Formula	Space group	System	Method	Remark	Result	lab value
Cs3BP2	C2/c	-	r2SCAN+rVV10	-	elastic modulus c11 28.2 GPa; elastic modulus c12 12.8 GPa; elastic modulus c13 12.6 GPa; elastic modulus c22 24.4 GPa; elastic modulus c23 12.9 GPa; elastic modulus c33 29.5 GPa	-
Sc₂Zr	C2/m	-	r2SCAN	-	volume per atom 24.2 Å³/atom	-
Ag2ZnSnS3Te	Cm	-	HSE06	doubtful	hole eff. mass (directional harmonic avg.) 0.381 m_e	-
DyNiGe2	Immm	-	r2SCAN	-	L* 76; color coordinate a* -2; b* value 4; C* 4	-
BiSbTe₃	P2/m	Sb-site Sn	HSE06	-	acceptor level (1-/0) above E_v 0.00 eV; acceptor level (1-/0) below E_c 0.64 eV	-
SrRhBi	P2₁/m	-	r2SCAN+rVV10	-	unscreened Drude plasma energy 1.80 eV; smallest principal value of unscreened ħω_p 0.67 eV; lowest plasmon frequency 10.44 eV; α_s (opaque sample) 53 %; luminous transmittance of a 10 nm thick film 31 %; hyperbolic spectral bandwidth Δ(ħω) 0.00 eV	-
Ti₅NbFe₄	P4/mmm	-	r2SCAN	-	abs. cross section per particle volume (small sphere in water, 400–700 nm) 7.7 μm²/μm³; abs. cross section per particle volume (small sphere in water, 700–1350 nm) 3.3 μm²/μm³	-
Ag₃In₂Ga₂	C2/m	-	r2SCAN	-	smallest gallium–gallium separation d_min 2.61 angstrom; minimum silver–gallium bond distance d_min 2.74 angstrom; minimum silver–indium bond distance d_min 2.81 angstrom	-
ilmenite-type LiAsO₃	-	(0001) face	r2SCAN+rVV10	-	surface energy σ 0.45 J m-2	-
Gd2S3-type Y₂O₃	-	-	r2SCAN	-	ΔH_f -3.77 eV per atom	Y2O3 (Ia-3): formation enthalpy = -1906.7 kJ/mol
ZnInGaSnP4	I-4	-	HSE06+D3	-	ΔH_f -0.32 eV per atom	-
NiAu2Zn	P4mm	-	HSE06	-	density of states within about 0.2 eV of the Fermi energy 0.286 states/eV per atom; average electron speed at the Fermi level 8.814 10⁵ m/s	-
FeRhO₃	R3̄	-	r2SCAN+U	-	site magnetic moment (max.) 3.87 Bohr magnetons; magnetisation μ_0M 0.00 T; E(lowest non-FM order) − E(FM) -23.5 meV per magnetic atom	-
triclinic CaSi₂O₅	-	O-site N, on the 2i (0.48, 0.28, 0.12) site	r2SCAN with HSE06 band edges	-	0–0 transition energy for electron capture starting from charge state 0 4.92 eV; reorganisation energy λ for electron capture by a centre of charge 0 1.61 eV; mean phonon energy of the q → q − 1 electron-capture transition with q = 0 80 meV; Huang–Rhys factor (lower bound) for electron capture in the 0 charge state 20.2; E_em (radiative e⁻ capture, initial charge 0) 3.31 eV	-
Sm₂O₂Te	I4/mmm	-	r2SCAN	-	elastic modulus c11 184 GPa; elastic modulus c12 44.7 GPa; elastic modulus c13 42.3 GPa; elastic modulus c33 127 GPa; elastic modulus c44 23.1 GPa; elastic modulus c66 59.4 GPa	-
CoAm2(SO4)2(TeO3)2	P-1	-	r2SCAN+U	-	2p orbital population per O atom (occupied states) 4.9; occupied O 2p band center relative to the valence band maximum -4.34 eV	-